DFT results

InNbO4 (C2/m) by r2SCAN → ε(0) 19
RbBa2SiO4F (I4/mcm) by r2SCAN → ε(0) 12
KNaCuSi4O10 (P-1) by r2SCAN and HSE06 → ε(0) 6
NaAg3HfS4 (P-43m), under +1.12% shear between [001] and [110] by r2SCAN → ε(0) 7
SnNbO4 (Cm) by r2SCAN → ε(0) 45
NiGa2Se4 (P-3m1) by r2SCAN+rVV10 and PBEsol+U → ε(0) 11
normal spinel MgAl2O4 by BLYP → ε(0) 9 [experiment: static permittivity = 8.2 (spinel, ceramic, at 1 MHz)]
ordered Cs0.5Rb1.5Ba2FeNb3O12 (R3m) by PBEsol+U → ε(0) 179
ZnSe (R3m) by r2SCAN → ε(0) 9 [experiment: ZnSe (F-43m): static permittivity = 9.1 (unclamped)]